First-principles data

At the PBEsol level, ZnRbCsTe (space group I-4m2, tetragonal) (remark: doubtful: two programs disagree under PBEsol) shows a volume of the conventional unit cell of 318.7 Å³, a number of formula units Z of 2 and a volume per atom of 39.84 Å³.
At the r2SCAN level, Rh18Os2Zr2Mg4Y13Na (space group P4/mmm, tetragonal) shows a volume of the unit cell (40 atoms) of 743.2 Å³.
According to LDA, BaSrNb2O6 (space group P4/mmm) has a unit cell volume of 129.5 Å³ and a number of atoms in the cell of 10.
According to PBEsol, SnCdNa2Se4 (space group I-4, tetragonal) has a volume of the unit cell of 480.2 Å³, a number of atoms in the cell of 16 and a volume per atom of 30.01 Å³.